Calculated properties

## Ti3Au/3C-SiC(001) stack
r2SCAN results
interface energy: 1.53 J/m2

## WMoS4 in P-3m1, No. 164, at a temperature of 300 K
r2SCAN+rVV10 results
κ_L: 100 W/mK
phonon thermal conductivity of the isotopically pure crystal: 130 W/mK
κ_lat (grain size 100 nm): 29 W/mK
lattice component of thermal diffusivity: 53 mm²/s
volumetric heat capacity at constant volume: 1.92 MJ/(m³ K)
specific-heat-weighted anharmonic phonon linewidth in percent of frequency: 0.16

## LiFeF5 in C2/c, No. 15
HSE06 results
computed band gap: 3.19 eV

## BaCaPd4Zn4 in Cmmm, No. 65
r2SCAN results
bulk modulus B: 77 GPa